DFT results

1. fcc Pd(111) on a cubic CdSe(110) substrate, coincidence cell 3: r2SCAN+rVV10 (remark: this method failed a lab check: work of separation) interface separation energy 1.58 J m-2
2. tetragonal Mo-Fe compound Mo₃Fe₂ (P4/mmm): BEEF-vdW net spin moment 0.77 μ_B/atom
3. I4/mmm Pt2Si(100) on C2/m Ga4GeO8(20-1): r2SCAN+rVV10 shortest nearest-neighbour distance across the interface 1.81 Å, interfacial dipole -0.34 eV
4. monoclinic Pb₃GeO₅ (P2₁), N_O, Wyckoff position 2a at (0.33, 0.09, 0.31), chemical potentials most favourable to the defect: r2SCAN with HSE06 band edges defect formation energy at mid-gap 2.39 eV
5. K3P7 (P41): r2SCAN+rVV10 calculated lowest direct bandgap 2.53 eV
6. trigonal GaFeTeO₆ (P3̄1c): r2SCAN+U rigidity modulus 97.5 GPa, Young modulus 249 GPa, transverse contraction ratio 0.28, mass density 6.09 g/cc, bulk modulus 184 GPa, universal elastic anisotropy index 0.11
7. tetragonal thorium aluminum hydride (Th₈Al₄H₁₁) (P4̄2m): r²SCAN mean atoms-in-molecules (AIM) basin volume for Th 24.6 Å³, mean atoms-in-molecules (AIM) basin volume for Al 25.8 Å³, mean atoms-in-molecules (AIM) basin volume for H 6.9 Å³
8. monoclinic La₆PTe₃S₂ (C2/m): r2SCAN+rVV10 stiffness matrix element C46 24.7 GPa
9. orthorhombic potassium vanadium molybdenum oxide (KVMoO₆) (Pnma): r²SCAN formation enthalpy -2.33 eV per atom
10. trigonal sodium neptunium tin bromide (NaNpSnBr₆) (P3̄1c): r2SCAN+U formation enthalpy -1.51 eV per atom
11. tetragonal BeCN₂ (I4̄m2), Hᵢ: r2SCAN with HSE06 band edges acceptor ionization energy (−/0) 2.42 eV, transition level ε(−/0) measured down from the CBM 2.59 eV
12. cubic Hf-Mn-Co-Rh compound HfMnCoRh (F4̄3m): r²SCAN wavenumber of the lowest-lying optical phonon at the Brillouin zone centre (negative if imaginary) 172.5 cm-1
13. CaNi2F6 (P-31m): r2SCAN+U calculated energy band gap 5.29 eV
14. α-LaSc₃B₄O₁₂, 600 K: r²SCAN median mean free path of heat-carrying phonons 2.4 nm, median group velocity vg of the heat carriers 2.3 km s⁻¹, τ_median of heat-conducting phonons 1.0 ps
15. tetragonal Mg-Au-Sn compound Mg₄AuSn₃ (P4/mmm): r²SCAN spectral reflectance R(λ) at 450 nm 79 %, spectral reflectance R(λ) at 550 nm 78 %, spectral reflectance R(λ) at 633 nm 82 %, spectral reflectance R(λ) at 650 nm 84 %
16. Mg2Ge3O8 (C2/m), (111) surface, ending in O over GeO: r²SCAN energy of filled surface states above the top of the valence band 0.48 eV, tensile surface stress τ averaged over in-plane directions -0.4 N/m
17. monoclinic Ti₃Bi₄O₁₂, Sn_Bi, Wyckoff position 2a (0.45, 0.25, 0.74): HSE06 transition level ε(−/+) measured from the VBM 2.43 eV, transition level ε(−/+) measured down from the CBM 1.40 eV
18. cubic Co₂₁Ge₂B₆ (Fm3̄m): r²SCAN stiffness matrix element C11 322 GPa, stiffness matrix element C12 198 GPa, stiffness matrix element C44 111 GPa
19. tetragonal Sr-Au-Zn-Ga compound SrAu₂ZnGa (I4̄m2): PBEsol (ρλ)_ab 9.384 10⁻¹⁶ Ω m², ρ0 × λ (∥ c) 25.76 10⁻¹⁶ Ω m², VRH Poisson's ratio 0.402, polycrystalline longitudinal elastic wave velocity vl 3.180 km s⁻¹, S-wave velocity of the polycrystalline material 1.285 km s⁻¹, elastic Debye temperature θD 156.9 K
20. LaCuOTe (P4/nmm), (101) surface, ending in Te over CuO, from the bulk band edges: r²SCAN surface electron affinity 2.92 eV
21. tetragonal ReCs₂Br₅Cl (I4mm): r2SCAN+rVV10 NN Re–Cl separation 2.37 Å, NN Re–Br separation 2.52 Å, NN Cs–Br separation 3.73 Å
22. Ti2FeGa (P4/mmm): r²SCAN ε″ (interband, 0.5 eV) 47, ε″ (interband, 0.75 eV) 46, ε″ (interband, 1 eV) 30, ε″ (interband, 1.25 eV) 28, ε″ (interband, 1.5 eV) 25, ε″ (interband, 2 eV) 22
23. orthorhombic Ce-Au-Zn compound CeAuZn (Pnma): r²SCAN compression modulus 73 GPa
24. orthorhombic ordered Sr₀.₅Ca₀.₅CuO₂ (Amm2): r²SCAN electron effective mass m* 3.10 m_e